Calculated properties

* Fe4CoCu3B4 [Amm2, #38]: r²SCAN (remark: another spin order may be lower) total spin moment 9.93 μB per formula unit
* Ac2HAsO2 [Cm]: LDA total spin moment 0.00 μB per formula unit